When NaCaP (space group P4/nmm) (type: half-Heusler) is calculated with the RPA on a second structure type (on r2SCAN's orbitals), the RPA-calculated relative energy E_rel of the C1_b (half-Heusler) structure is -31 meV per atom and the absolute value of the energy difference ΔE with respect to the half-Heusler (C1_b) polymorph in the random-phase approximation is 31 meV per atom.